Computed values

## Ni3CuP8 [P2/m], no spin
r2SCAN results
formation energy: -0.29 eV per atom

## Pm2TbIn3Se6 [C2/m]
r2SCAN+rVV10 results
electron effective mass m*: 0.67 m0

## ZrCu6Si2 [P4/mmm]
r2SCAN results
stiffness matrix element C11: 214 GPa
stiffness matrix element C12: 103 GPa
stiffness matrix element C13: 147 GPa
stiffness matrix element C33: 192 GPa
stiffness matrix element C44: 90.3 GPa
stiffness matrix element C66: 71.1 GPa

## KTaO3–AgTaO3 heterointerface (substrate: SrTiO3(001))
a dielectric-dependent hybrid + SOC results
Ev(KTaO3) - Ev(AgTaO3): -0.766 eV
calculated Eg(KTaO3): 3.854 eV
calculated Eg(AgTaO3): 3.285 eV

## ScPtCu2 [P4/mmm], at 10 GPa
PET-OMat-S (machine-learned potential) results
remark: without LO-TO splitting
top zone-centre optical mode: 269 cm^-1

## InGa5P3Bi3 [P3m1]
r2SCAN results
calculated bandgap: 0.00 eV

## La2Ni6AlSi [C2/m]
r2SCAN results
CIELAB lightness L*: 81
a*: 0.00
b* value: 8
C*: 8

## Rb5Ti24Cl29 [C2/m]
r2SCAN+rVV10 results
formation energy: -1.57 eV per atom

## LaGaSi [I41md]
r2SCAN results
CIELAB lightness L*: 73
a*: 5
b* value: 2
C*: 5

## BaLaNiNbO6 [P1]
r2SCAN+U results
net magnetic moment μ: 0.00 μB/atom

## MnIn2TiO6 [R3]
r2SCAN+U results
ΔE_hull: 54 meV per atom
density: 6.01 g cm⁻³

## NaLiCeF6 [P-31c]
HSE06 results
calculated minimum vertical gap between the valence and conduction bands: 5.33 eV
calculated band gap with SOC: 5.20 eV
calculated direct gap Eg,dir with spin-orbit coupling included: 5.20 eV

## Zr6P2N [C2/m]
r2SCAN results
DOS at the Fermi level: 0.54 per eV per atom

## HgZrS2 [C2/m]
HSE06+D3 results
density: 6.18 g cm⁻³
E_hull (compound itself excluded from the hull): 54 meV per atom

## C16H6S6 [C2/c]
r2SCAN+rVV10 shifted to the HSE06 gap results
refractive index n along [010] at λ = 589 nm: 1.84
RI at 589 nm (close to the ab-plane normal): 2.33
refractive index at 589 nm for light polarized at 4° to a: 3.92

## Ca2CrO3Cl [P4/nmm]
r2SCAN+rVV10 results
remark: doubtful
electron effective mass m*: 0.64 m0

## La4YTe5 [I4/mmm]
r2SCAN+rVV10 results
mean imaginary part of the interband dielectric function from 800 to 2500 nm: 6.0

## CoCu3Pt4 [P4/mmm], on the lattice of CoCu3Al4
r2SCAN results
electronic density of states near the Fermi level (within about 0.2 eV): 0.612 states/eV per atom
spin polarization ratio near the Fermi energy: -38.13 %
largest on-site spin moment: 2.219 Bohr magnetons

## V6BP2 [P-62m]
r2SCAN results
B-site Vzz: -0.43 ×10²¹ V/m²
asymmetry parameter of the electric field gradient at B: 0.00
B quadrupolar coupling magnitude: 0.423 MHz
highest-frequency B NQR line: 0.212 MHz
P-site Vzz: 2.14 ×10²¹ V/m²
asymmetry parameter of the electric field gradient at P: 0.00

## La12Co6Ga [Im-3]
r2SCAN + SOC results
orbital moment per Co atom (M ∥ c): 0.041 Bohr magnetons
μ_orb of La (spins ∥ a): -0.003 Bohr magnetons
μ_orb of Co (spins ∥ a): 0.041 Bohr magnetons

## Ce2U2O7 [Fd-3m]
HSE06 results
magnitude of the largest U magnetic moment within atomic spheres: 1.64 Bohr magnetons
magnitude of the largest Ce magnetic moment within atomic spheres: 0.95 Bohr magnetons

## Co(ClO4)2 [R-3]
r2SCAN+rVV10 results
spin splitting between the valence band edges: 0.72 eV
onset of opposite-spin states above the bottom of the conduction band: 2.90 eV

## tetragonal YOCl [P4/nmm], (100) facet, 5.8 Å film
optB88-vdW results
surface electron affinity (EA): 2.22 eV

## Sr2AgIn8 [P4/mmm]
r2SCAN results
Fermi-level DOS projected onto Sr 4d orbitals (per eV per Sr atom): 0.52
Fermi-level DOS projected onto Ag 4d orbitals (per eV per Ag atom): 0.089
Fermi-level DOS projected onto In 5s orbitals (per eV per In atom): 0.10
Fermi-level DOS projected onto In 5p orbitals (per eV per In atom): 0.42